Zn₁₁AuCa [C2/m] by DFT-r2SCAN => C44 59.9 GPa, C55 38.1 GPa, C66 33.6 GPa, C15 0.5 GPa, C25 3.9 GPa, C35 1.7 GPa
PdPtZn [Cm] by DFT-r2SCAN => ρλ figure of merit along the worst transport axis 12.5 ×10⁻¹⁶ Ω m²
SnCoLu [Pnma] by DFT-r2SCAN => ΔHf -0.45 eV atom⁻¹
SnN₂H₄F₂ [C2/m] by r2SCAN+rVV10 => B0 45 GPa
Zn2NiO3 [P-3m1] by TASK => max. atomic spin moment ms 1.687 Bohr magnetons
ZnPd₂Sc₂ [Immm] by DFT-r2SCAN => Sc-3d N(EF) per eV per Sc atom 0.93, Pd-4d N(EF) per eV per Pd atom 0.12, Zn-3d N(EF) per eV per Zn atom 0.009
K2SnSe3 [P-1] by r2SCAN+rVV10 => maximum phonon frequency 286 1/cm, maximum ωLO(Γ) 286 1/cm, first moment of the normalized phonon density of states 117 1/cm, Debye temperature ΘD based on the mean phonon frequency ⟨ω⟩ 225 K, widest gap in the phonon density of states 30 1/cm, phonon zero-point energy EZP 21.8 meV atom⁻¹
R-3m Ba2NF(0001) on P4/nmm LaOF(101) by r2SCAN+rVV10 => ideal work of separation 0.89 J/m^2, minimum atom–atom distance between film and substrate 2.37 Å, interface dipole potential -0.07 eV
AlCr₈Ti₃ [R3m] by DFT-r2SCAN => reflectivity at 450 nm 61 %, reflectivity at 550 nm 65 %, reflectivity at 633 nm 66 %, reflectivity at 650 nm 66 %
ZnCr2Se4 [Fd-3m] by DFT-r2SCAN => centroid of the Zn-projected phonon DOS 143 1/cm, centroid of the Cr-projected phonon DOS 229 1/cm, centroid of the Se-projected phonon DOS 163 1/cm
CdNi₄Y [F4̄3m] by DFT-r2SCAN => ΔHf -0.31 eV atom⁻¹
IrMoNb₂ [P4/mmm] by DFT-r2SCAN => cell volume per atom 16.4 Å³/atom